Compound & Space group & System & experiment & Theory & Result \\
\hline
scheelite-type BaWO$_4$ & - & initial symmetry I41/a & linear thermal expansion coefficient 4.43 10⁻⁶/K (scheelite, in the basal plane, 303 K, X-ray powder diffraction), heat capacity 133.8 J/(mol K) (298 K), standard entropy 154.1 J/(mol K) (298 K) & PBEsol & lowest Γ-point phonon frequency excluding acoustic modes (imaginary reported as negative) 57.80 cm-1; average linear CTE at 300 K 12.03 ppm/K; Grüneisen coefficient at a temperature of 300 K 1.146; C$_p$(300 K) 118.20 J/(mol K); standard entropy at 298.15 K 156.06 J/(mol K) \\
cubic Sc$_6$Sn$_2$O & Fm-3m, No. 225 & - & - & PBEsol & lowest Γ-point phonon frequency excluding acoustic modes (imaginary reported as negative) 102.4 cm-1; average linear CTE at 300 K 12.12 ppm/K; Grüneisen coefficient at a temperature of 300 K 1.550; C$_p$(300 K) 219.33 J/(mol K); standard entropy at 298.15 K 289.80 J/(mol K) \\
monoclinic ordered InP$_{0.5}$As$_{0.5}$ & P2$_1$/m, No. 11 & - & - & r²SCAN & lowest Γ-point phonon frequency excluding acoustic modes (imaginary reported as negative) 42.36 cm-1; average linear CTE at 300 K 6.570 ppm/K; Grüneisen coefficient at a temperature of 300 K 0.783; C$_p$(300 K) 46.56 J/(mol K); standard entropy at 298.15 K 70.26 J/(mol K) \\
VWCr2 & Fm-3m & - & - & PET-OMAD-S (machine-learned potential) & lowest Γ-point phonon frequency excluding acoustic modes (imaginary reported as negative) 223.8 cm-1; average linear CTE at 300 K 6.762 ppm/K; Grüneisen coefficient at a temperature of 300 K 1.680; C$_p$(300 K) 90.64 J/(mol K); standard entropy at 298.15 K 100.96 J/(mol K) \\
rhombohedral SrSnSe$_2$ & R-3m, No. 166 & - & - & LDA & lowest Γ-point phonon frequency excluding acoustic modes (imaginary reported as negative) 63.17 cm-1; average linear CTE at 300 K 16.30 ppm/K; Grüneisen coefficient at a temperature of 300 K 1.802; C$_p$(300 K) 100.00 J/(mol K); standard entropy at 298.15 K 175.08 J/(mol K) \\
In2STe2 & Imm2 & - & - & PET-OMAD-S (machine-learned potential) & lowest Γ-point phonon frequency excluding acoustic modes (imaginary reported as negative) 46.31 cm-1; average linear CTE at 300 K 13.87 ppm/K; Grüneisen coefficient at a temperature of 300 K 0.639; C$_p$(300 K) 120.55 J/(mol K); standard entropy at 298.15 K 219.30 J/(mol K) \\
orthorhombic WPt & Pmma, No. 51 & - & - & PBEsol & lowest Γ-point phonon frequency excluding acoustic modes (imaginary reported as negative) 90.62 cm-1; average linear CTE at 300 K 6.124 ppm/K; Grüneisen coefficient at a temperature of 300 K 2.258; C$_p$(300 K) 49.32 J/(mol K); standard entropy at 298.15 K 71.12 J/(mol K) \\
hexagonal WB$_4$ & P6$_3$/mmc, No. 194 & - & - & r²SCAN & lowest Γ-point phonon frequency excluding acoustic modes (imaginary reported as negative) 94.93 cm-1; average linear CTE at 300 K 4.027 ppm/K; Grüneisen coefficient at a temperature of 300 K 1.253; C$_p$(300 K) 71.65 J/(mol K); standard entropy at 298.15 K 54.00 J/(mol K) \\
tetragonal WRh & P4/mmm, No. 123 & - & - & PBEsol & lowest Γ-point phonon frequency excluding acoustic modes (imaginary reported as negative) 141.8 cm-1; average linear CTE at 300 K 6.380 ppm/K; basal-plane linear expansion coefficient α$_⊥$ at 300 K 5.586 ppm/K; CTE ∥ c at 300 K 7.966 ppm/K; Grüneisen coefficient at a temperature of 300 K 2.248; C$_p$(300 K) 48.66 J/(mol K) \\
hexagonal TiTe & P-6m2, No. 187 & - & - & r²SCAN & lowest Γ-point phonon frequency excluding acoustic modes (imaginary reported as negative) 225.0 cm-1; average linear CTE at 300 K 10.86 ppm/K; basal-plane linear expansion coefficient α$_⊥$ at 300 K 11.38 ppm/K; CTE ∥ c at 300 K 9.797 ppm/K; Grüneisen coefficient at a temperature of 300 K 1.615; C$_p$(300 K) 48.06 J/(mol K) \\
orthorhombic MgS & Pmmn, No. 59 & - & MgS (Fm-3m): heat capacity 45.6 J/(mol K) (298 K), standard entropy 50.33 J/(mol K) (298.15 K); MgS (cubic, Fm-3m): linear thermal expansion coefficient 14.6 10⁻⁶/K & PBEsol & lowest Γ-point phonon frequency excluding acoustic modes (imaginary reported as negative) 54.70 cm-1; average linear CTE at 300 K 2.745 ppm/K; Grüneisen coefficient at a temperature of 300 K 0.218; C$_p$(300 K) 43.96 J/(mol K); standard entropy at 298.15 K 53.72 J/(mol K) \\
rhombohedral ordered SrS$_{0.5}$Se$_{0.5}$ & R-3m, No. 166 & - & - & r²SCAN & lowest Γ-point phonon frequency excluding acoustic modes (imaginary reported as negative) 102.3 cm-1; average linear CTE at 300 K 13.36 ppm/K; basal-plane linear expansion coefficient α$_⊥$ at 300 K 13.58 ppm/K; CTE ∥ c at 300 K 12.92 ppm/K; Grüneisen coefficient at a temperature of 300 K 1.426; C$_p$(300 K) 48.72 J/(mol K) \\
Hf3WC4 & Pm-3m & - & - & r²SCAN & lowest Γ-point phonon frequency excluding acoustic modes (imaginary reported as negative) 124.4 cm-1; average linear CTE at 300 K 6.821 ppm/K; Grüneisen coefficient at a temperature of 300 K 2.179; C$_p$(300 K) 153.76 J/(mol K); standard entropy at 298.15 K 168.48 J/(mol K) \\
orthorhombic ordered Sn$_{0.5}$Si$_{0.5}$PbO$_4$ & Cmmm, No. 65 & - & - & r²SCAN & lowest Γ-point phonon frequency excluding acoustic modes (imaginary reported as negative) 62.39 cm-1; average linear CTE at 300 K 4.239 ppm/K; Grüneisen coefficient at a temperature of 300 K 0.902; C$_p$(300 K) 112.32 J/(mol K); standard entropy at 298.15 K 112.98 J/(mol K) \\
monoclinic K$_2$Te$_5$ & C2/m, No. 12 & - & - & PET-OMAD-S (machine-learned potential) & lowest Γ-point phonon frequency excluding acoustic modes (imaginary reported as negative) 51.92 cm-1; average linear CTE at 300 K 20.28 ppm/K; Grüneisen coefficient at a temperature of 300 K 1.001; C$_p$(300 K) 175.14 J/(mol K); standard entropy at 298.15 K 350.42 J/(mol K) \\
orthorhombic ordered Hf$_{0.5}$Ti$_{0.5}$GeO$_4$ & Cmmm, No. 65 & - & - & r²SCAN & lowest Γ-point phonon frequency excluding acoustic modes (imaginary reported as negative) 107.1 cm-1; average linear CTE at 300 K 4.525 ppm/K; Grüneisen coefficient at a temperature of 300 K 1.120; C$_p$(300 K) 108.54 J/(mol K); standard entropy at 298.15 K 93.18 J/(mol K) \\